We ran r2SCAN on orthorhombic Sr4N2Se (Cmcm, #63) (300 K) and found that its cubic force at classical thermal amplitudes (% of harmonic) is 18, its percent of heat-carrying phonon scattering due to four-phonon processes is 23 and its percentage of lattice thermal conductivity from wave-like tunnelling is 24.
When L12 Ir3Ta (600 K) is calculated with r2SCAN, the cubic force at classical thermal amplitudes (% of harmonic) is 17, the percent of heat-carrying phonon scattering due to four-phonon processes is 37 and the percentage of lattice thermal conductivity from wave-like tunnelling is 1.
When monoclinic AlCa2SbO6 (P21/c, #14) (300 K) is calculated with r2SCAN, the cubic force at classical thermal amplitudes (% of harmonic) is 13, the percent of heat-carrying phonon scattering due to four-phonon processes is 7 and the percentage of lattice thermal conductivity from wave-like tunnelling is 7.
When CaLaGaO4 (Pnma) (at 600 K) is calculated with r2SCAN, the cubic force at classical thermal amplitudes (% of harmonic) is 25, the percent of heat-carrying phonon scattering due to four-phonon processes is 6 and the percentage of lattice thermal conductivity from wave-like tunnelling is 13.
When Cu2AlBS4 (I-4) (at 600 K) is calculated with r2SCAN, the cubic force at classical thermal amplitudes (% of harmonic) is 24, the percent of heat-carrying phonon scattering due to four-phonon processes is 18 and the percentage of lattice thermal conductivity from wave-like tunnelling is 8.
We ran r2SCAN+rVV10 on BaGeP2 (I-42d) (at 300 K) and found that its cubic force at classical thermal amplitudes (% of harmonic) is 19, its percent of heat-carrying phonon scattering due to four-phonon processes is 14 and its percentage of lattice thermal conductivity from wave-like tunnelling is 8.
We ran r2SCAN on Zr5Te4 (I4/m) (at 300 K) and found that its cubic force at classical thermal amplitudes (% of harmonic) is 16, its percent of heat-carrying phonon scattering due to four-phonon processes is 3 and its percentage of lattice thermal conductivity from wave-like tunnelling is 2.
We ran r2SCAN on monoclinic IrCs2Te3O12 (C2/m, #12) (600 K) and found that its cubic force at classical thermal amplitudes (% of harmonic) is 21, its percent of heat-carrying phonon scattering due to four-phonon processes is 24 and its percentage of lattice thermal conductivity from wave-like tunnelling is 27.
When spinel Co3Se4 (Fd-3m) (at 300 K) is calculated with r2SCAN, the cubic force at classical thermal amplitudes (% of harmonic) is 16, the percent of heat-carrying phonon scattering due to four-phonon processes is 4 and the percentage of lattice thermal conductivity from wave-like tunnelling is 2.
We ran r2SCAN+U on tetragonal NiZnCaF6 (P42nm, #102) (300 K) and found that its cubic force at classical thermal amplitudes (% of harmonic) is 22, its percent of heat-carrying phonon scattering due to four-phonon processes is 15 and its percentage of lattice thermal conductivity from wave-like tunnelling is 18.
We ran r2SCAN+rVV10 on rhombohedral SnGe3Te4 (R3m, #160) (300 K) and found that its cubic force at classical thermal amplitudes (% of harmonic) is 25, its percent of heat-carrying phonon scattering due to four-phonon processes is 15 and its percentage of lattice thermal conductivity from wave-like tunnelling is 8.
We ran r2SCAN+rVV10 on tetragonal SnHg2SiAs4 (I-4, #82) (300 K) and found that its cubic force at classical thermal amplitudes (% of harmonic) is 19, its percent of heat-carrying phonon scattering due to four-phonon processes is 33 and its percentage of lattice thermal conductivity from wave-like tunnelling is 8.
When triclinic Zr3HfO8 (P1, #1) (300 K) is calculated with r2SCAN, the cubic force at classical thermal amplitudes (% of harmonic) is 12, the percent of heat-carrying phonon scattering due to four-phonon processes is 3 and the percentage of lattice thermal conductivity from wave-like tunnelling is 6.
When NbV3O8 (Cm) (at 300 K) is calculated with r2SCAN+U, the cubic force at classical thermal amplitudes (% of harmonic) is 16, the percent of heat-carrying phonon scattering due to four-phonon processes is 7 and the percentage of lattice thermal conductivity from wave-like tunnelling is 6.
We ran r2SCAN on rhombohedral BiYbBa2O6 (R-3, #148) (300 K) and found that its cubic force at classical thermal amplitudes (% of harmonic) is 16, its percent of heat-carrying phonon scattering due to four-phonon processes is 23 and its percentage of lattice thermal conductivity from wave-like tunnelling is 15.
We ran r2SCAN on rhombohedral TaSr3NaO6 (R-3c, #167) (300 K) and found that its cubic force at classical thermal amplitudes (% of harmonic) is 17, its percent of heat-carrying phonon scattering due to four-phonon processes is 7 and its percentage of lattice thermal conductivity from wave-like tunnelling is 10.
We ran r2SCAN+rVV10 on orthorhombic PdS2 (Pbca) (at 600 K) and found that its cubic force at classical thermal amplitudes (% of harmonic) is 21, its percent of heat-carrying phonon scattering due to four-phonon processes is 16 and its percentage of lattice thermal conductivity from wave-like tunnelling is 1.
When orthorhombic InYBa2O5 (Cmc21, #36) (300 K) is calculated with r2SCAN, the cubic force at classical thermal amplitudes (% of harmonic) is 19, the percent of heat-carrying phonon scattering due to four-phonon processes is 11 and the percentage of lattice thermal conductivity from wave-like tunnelling is 13.
We ran r2SCAN on tetragonal Ca2YW2O12As (I41/a, #88) (600 K) and found that its cubic force at classical thermal amplitudes (% of harmonic) is 20, its percent of heat-carrying phonon scattering due to four-phonon processes is 14 and its percentage of lattice thermal conductivity from wave-like tunnelling is 45.
We ran r2SCAN+U on kotoite-type Co3B2O6 (300 K) and found that its cubic force at classical thermal amplitudes (% of harmonic) is 14, its percent of heat-carrying phonon scattering due to four-phonon processes is 5 and its percentage of lattice thermal conductivity from wave-like tunnelling is 6.
We ran r2SCAN on orthorhombic PtSr2H6 (Cmce, #64) (300 K) and found that its cubic force at classical thermal amplitudes (% of harmonic) is 22.
We ran r2SCAN on ilmenite-type ZnSnO3 (R-3) (at 600 K) and found that its cubic force at classical thermal amplitudes (% of harmonic) is 21, its percent of heat-carrying phonon scattering due to four-phonon processes is 20 and its percentage of lattice thermal conductivity from wave-like tunnelling is 15.
We ran r2SCAN+U on orthorhombic Fe3MnO5 (Cmcm, #63) (600 K) and found that its cubic force at classical thermal amplitudes (% of harmonic) is 23, its percent of heat-carrying phonon scattering due to four-phonon processes is 17 and its percentage of lattice thermal conductivity from wave-like tunnelling is 30.
When ZnMnAl4Se8 (C2) (at 600 K) is calculated with r2SCAN, the cubic force at classical thermal amplitudes (% of harmonic) is 25, the percent of heat-carrying phonon scattering due to four-phonon processes is 14 and the percentage of lattice thermal conductivity from wave-like tunnelling is 4.
When monoclinic CrCuAgF6 (C2/c, #15) (300 K) is calculated with r2SCAN+U, the cubic force at classical thermal amplitudes (% of harmonic) is 21, the percent of heat-carrying phonon scattering due to four-phonon processes is 17 and the percentage of lattice thermal conductivity from wave-like tunnelling is 29.
When trigonal Pt2CoO6 (P-31m, #162) (300 K) is calculated with r2SCAN+U, the cubic force at classical thermal amplitudes (% of harmonic) is 13, the percent of heat-carrying phonon scattering due to four-phonon processes is 5 and the percentage of lattice thermal conductivity from wave-like tunnelling is 1.
We ran r2SCAN+U on rhombohedral VTiO3 (R3c, #161) (600 K) and found that its cubic force at classical thermal amplitudes (% of harmonic) is 24, its percent of heat-carrying phonon scattering due to four-phonon processes is 7 and its percentage of lattice thermal conductivity from wave-like tunnelling is 9.
When monoclinic BeLiN (P21/c, #14) (600 K) is calculated with r2SCAN, the cubic force at classical thermal amplitudes (% of harmonic) is 21, the percent of heat-carrying phonon scattering due to four-phonon processes is 12 and the percentage of lattice thermal conductivity from wave-like tunnelling is 11.
When rhombohedral MnCaO3 (R-3, #148) (300 K) is calculated with r2SCAN+U, the cubic force at classical thermal amplitudes (% of harmonic) is 14, the percent of heat-carrying phonon scattering due to four-phonon processes is 3 and the percentage of lattice thermal conductivity from wave-like tunnelling is 4.
We ran r2SCAN on trigonal TiSc2Ag2S6 (P-31m, #162) (300 K) and found that its cubic force at classical thermal amplitudes (% of harmonic) is 20, its percent of heat-carrying phonon scattering due to four-phonon processes is 23 and its percentage of lattice thermal conductivity from wave-like tunnelling is 34.
When NiGeSe3 (C2/m) (at 300 K) is calculated with r2SCAN+rVV10, the cubic force at classical thermal amplitudes (% of harmonic) is 17, the percent of heat-carrying phonon scattering due to four-phonon processes is 14 and the percentage of lattice thermal conductivity from wave-like tunnelling is 1.
When cubic In2Si2O7 (Fd-3m, #227) (300 K) is calculated with r2SCAN, the cubic force at classical thermal amplitudes (% of harmonic) is 10, the percent of heat-carrying phonon scattering due to four-phonon processes is 9 and the percentage of lattice thermal conductivity from wave-like tunnelling is 24.